Simulation summary

With r2SCAN+rVV10, we obtain for the inverse perovskite Ba3SiO(001) surface (top layer 2 Ba, then Ba) an outward relaxation of surface Ba atoms relative to the slab center of -0.22 angstrom.
Calculations on the RuSi(110) surface in No. 71 (top layer Si, then 2 Ru) with r2SCAN meta-GGA yield an outward relaxation of surface Si atoms relative to the slab center of -0.12 angstrom.
With r2SCAN+rVV10, we obtain for the (10-1) face of Na(H3PO4)(HSO4) in No. 4 (top layer NaHO, then O) an outward relaxation of surface Na atoms relative to the slab center of -0.34 angstrom, an outward relaxation of surface O atoms relative to the slab center of -0.03 angstrom and an outward relaxation of surface H atoms relative to the slab center of -1.12 angstrom.
With r2SCAN+rVV10, we obtain for the (11-1) surface of SrLaI4 in C2/c (ending in I over I and La) an outward relaxation of surface I atoms relative to the slab center of 0.01 angstrom.
Calculations on the Na3GaF6(10-1) surface in No. 14 (top layer F, then F, F and Na) with r2SCAN meta-GGA yield an outward relaxation of surface F atoms relative to the slab center of -0.24 angstrom.
With r2SCAN+U, we obtain for the (11-20) surface of TiTa3O6 in R-3 (ending in O over O (out of TaO2), TaO (out of TaO2) and TaO) an outward relaxation of surface O atoms relative to the slab center of -0.14 angstrom.
With r2SCAN meta-GGA, we obtain for the Mg2Ga5(101) surface in No. 139 (top layer Ga, then 2 Ga) an outward relaxation of surface Ga atoms relative to the slab center of -0.34 angstrom.
Calculations on the Ga4Sb3As(001) surface in No. 121 (top layer half a plane of Sb, then 2 Ga) with r2SCAN+rVV10 yield an outward relaxation of surface Sb atoms relative to the slab center of 0.11 angstrom.
Calculations on the beta-YAl3(0001) surface in No. 166 (top layer Y, then 3 Al) with r2SCAN meta-GGA yield an outward relaxation of surface Y atoms relative to the slab center of 0.01 angstrom.
Calculations on the Ca3Al2P4(110) surface in No. 15 (top layer Ca, then P) with r2SCAN meta-GGA yield an outward relaxation of surface Ca atoms relative to the slab center of -0.17 angstrom.
With r2SCAN meta-GGA, we obtain for the PtPb(10-11) surface in No. 194 (top layer half a plane of Pt, then Pb) an outward relaxation of surface Pt atoms relative to the slab center of -0.52 angstrom.
Calculations on the PbS(100) surface in No. 62 (top layer S, then Pb) with r2SCAN+rVV10 yield an outward relaxation of surface S atoms relative to the slab center of -0.19 angstrom.
With r2SCAN meta-GGA, we obtain for the La2AgSn2(001) surface in No. 12 (top layer La, then Sn) an outward relaxation of surface La atoms relative to the slab center of -0.07 angstrom.
With r2SCAN meta-GGA, we obtain for the MgPd3Al2(103) surface in No. 123 (top layer Pd, then MgPdAl2) an outward relaxation of surface Pd atoms relative to the slab center of -0.18 angstrom.
With r2SCAN meta-GGA, we obtain for the Ni4GeSi3(100) surface in No. 11 (top layer half a plane of Ni, then 2 Si) an outward relaxation of surface Ni atoms relative to the slab center of -0.15 angstrom.
With r2SCAN meta-GGA, we obtain for the AgZnPS4(110) surface in No. 33 (top layer S, then AgS) an outward relaxation of surface S atoms relative to the slab center of 0.08 angstrom.